Computed values

With rev-vdW-DF2, we obtain for Ni2AsI (R3m, No. 160) a unit-cell volume (hexagonal axes) of 240.1 Å³ and a number of atoms in the cell of 12.
With r2SCAN, we obtain for HfZr2C (R-3m, No. 166) a cell volume V (hexagonal axes, 48 atoms) of 879.8 Å³ and a volume per atom of 18.33 Å³.
With HSE12s, we obtain for Hf2VAu (P4/mmm, No. 123) a unit cell volume of 74.62 Å³, a number of atoms in the cell of 4 and a volume per atom of 18.66 Å³.
With r2SCAN, we obtain for Gd2UO5 (R-3m) a volume of the unit cell (hexagonal axes, Z = 3) of 336.0 Å³.
Calculations on VNb4 (C2/m, No. 12) with HSE06 (remark: doubtful: it relaxed to a cell whose proportions differ from the given one's by over 8%) yield a unit cell volume of 169.8 Å³, a number of atoms in the cell of 10 and a volume per atom of 16.98 Å³.
With r2SCAN, we obtain for CrTiS2 (P63/mmc) a cell volume V of 122.2 Å³ and a number of atoms in the cell of 8.
With r2SCAN, we obtain for Na6SO5 (P3, No. 143) a volume of the conventional unit cell of 165.6 Å³ and a number of formula units Z of 1.
Calculations on RhS2 (Pnnm, No. 58) with SevenNet-l3i5 (machine-learned potential) yield a cell volume V of 99.21 Å³ and a number of formula units Z of 2.
Calculations on Ba2CuCo2O5 (Immm, No. 71) with PBE+U yield a volume of the unit cell (Z = 2) of 284.2 Å³.
Calculations on NbAl3 (Pm-3m, No. 221) with PBEsol yield a volume of the unit cell of 62.52 Å³ and a number of formula units Z of 1.
With BEEF-vdW, we obtain for B2 RhAl (Pm-3m) a cell volume V (2 atoms) of 27.26 Å³.
Calculations on Ca2BiNbO6 (P4/mmm, No. 123) with PBE yield a volume of the unit cell of 151.7 Å³ and a number of atoms in the cell of 10.
Calculations on α-N (Pa-3) with PBEsol+D3 yield a unit cell volume (8 atoms) of 157.2 Å³.
Calculations on Sr2ZrSnO6 (P4/mmm, No. 123) with rigid-ion Morse (force field) yield a unit-cell volume (Z = 1) of 139.5 Å³.
With PBEsol, we obtain for PbGeAs2 (I-42d, No. 122) a unit-cell volume of 404.6 Å³, a number of formula units Z of 4 and a volume per atom of 25.29 Å³.
With LDA, we obtain for Ca2ScTaO6 (P4/mmm, No. 123) a volume of the unit cell (10 atoms) of 125.0 Å³.
Calculations on Mg5Cd (P-62m, No. 189) with RPBE yield a conventional cell volume of 136.5 Å³ and a number of atoms in the cell of 6.
With SevenNet-0 (machine-learned potential), we obtain for Ce2RuInO6 (P4/mmm, No. 123) a cell volume V of 134.0 Å³ and a number of atoms in the cell of 10.
With PBEsol, we obtain for BaSrCl4 (P4/mmm) a volume of the unit cell of 177.0 Å³, a number of formula units Z of 1 and a volume per atom of 29.49 Å³.
Calculations on CaMg4La (F-43m, No. 216) with MACE-MPA-0 (machine-learned potential) yield a cell volume of 684.9 Å³ and a number of formula units Z of 4.
With PBEsol, we obtain for Ti2NbSb (P4/mmm, No. 123) a cell volume V of 70.34 Å³ and a number of formula units Z of 1.
With r2SCAN+rVV10, we obtain for BaAgPoF (P4/nmm, No. 129) a cell volume of 204.9 Å³, a number of formula units Z of 2 and a volume per atom of 25.61 Å³.
Calculations on B11 TiAg with BEEF-vdW yield a unit cell volume (4 atoms) of 71.40 Å³.
Calculations on Ag2HgSnTe2S2 (C2, No. 5) with r2SCAN+rVV10 yield a cell volume of 451.2 Å³, a number of formula units Z of 2 and a volume per atom of 28.20 Å³.
With PBEsol, we obtain for WO3 (P-421m, No. 113) a cell volume (16 atoms) of 222.6 Å³.
With r2SCAN, we obtain for MnTiN2 (I41/amd) a unit cell volume of 152.8 Å³ and a number of atoms in the cell of 16.
With r2SCAN, we obtain for LaRh2GeN (Cmcm, No. 63) a cell volume V of 324.8 Å³, a number of atoms in the cell of 20 and a volume per atom of 16.24 Å³.
Calculations on ZrPd6Au5 (Cmmm) with r2SCAN yield a unit cell volume of 392.4 Å³ and a number of formula units Z of 2.
Calculations on Sc2Cu3Zn (P-3m1, No. 164) with HISS+SOC yield a conventional cell volume (Z = 1) of 95.16 Å³.
Calculations on ordered Ga0.5Sc0.5N (P4/mmm, No. 123) with PET-MAD-S 1.6 (machine-learned potential) yield a conventional cell volume of 42.04 Å³, a number of atoms in the cell of 4 and a volume per atom of 10.51 Å³.
Calculations on NiWO4 (P-421m, No. 113) with r2SCAN+U yield a volume of the unit cell of 129.6 Å³ and a number of formula units Z of 2.
Calculations on Pb2AlBiO6 (Fm-3m, No. 225) with HSE06 yield a unit cell volume of 507.3 Å³ and a number of atoms in the cell of 40.